Simulation summary

HgEu₃O [Pm3̄m]
functional: r2SCAN+rVV10
states at the Fermi level: 1.26 per eV per atom

Mo₂Ag₆O₇ClF₃ [P3m1]
functional: r2SCAN
vibrational free energy (50 K): 46 meV/atom
vibrational free energy (100 K): 41 meV/atom
vibrational free energy (200 K): 20 meV/atom
vibrational free energy (298 K): -9 meV/atom
vibrational free energy (600 K): -139 meV/atom
vibrational free energy (1000 K): -368 meV/atom

PaAc₃Cs₃S₈ [R3̄m]
functional: r2SCAN+rVV10 shifted to the HSE06 gap
refractive index at long wavelengths: 2.00
electronic permittivity: 4.00
refractive index at 589 nm: 2.08
birefringence at long wavelengths: 0.094
birefringence at 589 nm: 0.121
onset of direct absorption at 1 per μm: 2.61 eV

Au₂CoSc₈ [C2/m]
functional: r2SCAN
net moment: 0.09 μB per atom